Simulation summary

| Compound | Symmetry | Theory | Result |
|---|---|---|---|
| NaPu4Br10 | I4/m | r²SCAN+U | volume of the unit cell (Z = 2) 961.5 Å³ |
| FeCoHfSi2 | I-4m2 | PET-OMat-S (machine-learned potential) | volume of the unit cell 134.8 Å³; number of atoms in the cell 10; volume per atom 13.48 Å³ |
| wurtzite InSb | - | DFT (PBEsol) | volume of the unit cell (4 atoms) 138.6 Å³; volume per atom 34.65 Å³ |
| Al2AsP | P-4m2 | r2SCAN meta-GGA | volume of the unit cell 86.53 Å³; number of atoms in the cell 4 |
| PdAs2O6 | P-31m | PET-OMat-S (machine-learned potential) | volume of the unit cell 99.96 Å³; number of formula units Z 1 |
| HfNF | R-3m | r2SCAN meta-GGA | volume of the unit cell (hexagonal axes) 207.2 Å³; number of formula units Z 6 |
| CsRbCl2 | P4/mmm | vdW-DF-cx | volume of the unit cell 124.0 Å³; number of formula units Z 1; volume per atom 31.01 Å³ |
| Hg8Sb3O4F15 | P-1 | r2SCAN meta-GGA | volume of the unit cell (30 atoms) 547.2 Å³ |
| α-Ti | P63/mmc | DFT (PBEsol) | volume of the unit cell (2 atoms) 33.26 Å³; volume per atom 16.63 Å³ |
| LiWO3 | R-3c | DFT (PBE) | volume of the unit cell (hexagonal axes, 30 atoms) 321.3 Å³; volume per atom 10.71 Å³ |
| W2VN3 | P-6m2 | PET-OMat-S (machine-learned potential) | volume of the unit cell (6 atoms) 59.06 Å³; volume per atom 9.843 Å³ |
| KPdBr3 | Pnma | r2SCAN meta-GGA | volume of the unit cell (20 atoms) 554.0 Å³; volume per atom 27.70 Å³ |
| NpCo2 | Fd-3m | r2SCAN meta-GGA | volume of the unit cell 310.9 Å³; number of formula units Z 8 |
| CaWF6 | Fm-3m | DFT-LDA | volume of the unit cell 560.0 Å³; number of formula units Z 4 |
| MgLaRh4 | F-43m | r2SCAN meta-GGA | volume of the unit cell 421.4 Å³; number of atoms in the cell 24 |
| Cs2PbZn2S4 | C2/m | PET-OMAD-S (machine-learned potential) | volume of the unit cell 481.3 Å³; number of atoms in the cell 18 |